ScCu₂GeP (space group I4mm) | PET-OMat-S (machine-learned potential) | unit cell volume 150.9 Å³ | number of formula units Z 2